Calculated properties

AgLi5As2 (R-3m) by HSE06 => unit-cell volume (hexagonal axes) 409.2 Å³, number of formula units Z 3, volume per atom 17.05 Å³
Ga3PAs2 (P3m1) by WC => unit-cell volume 133.1 Å³, number of formula units Z 1
N8H32BrO32I7 (C2) by HSE06+D3 => unit-cell volume (Z = 2) 1773 Å³
Cu2AgAsTe4 (Pmn21) by r2SCAN => unit-cell volume 448.1 Å³, number of formula units Z 2
GaNaSTe (Cc) by PBEsol => unit-cell volume 435.1 Å³, number of formula units Z 4
Mo2HfN3 (Cm) by PET-MAD-S 1.6 (machine-learned potential) => unit-cell volume 257.4 Å³, number of atoms in the cell 24
Al5P2As2Sb (R3m) by LDA => unit-cell volume (hexagonal axes, 30 atoms) 674.5 Å³, volume per atom 22.48 Å³
CdTa2O6 (P42/mnm) by r2SCAN => unit-cell volume 223.2 Å³, number of formula units Z 2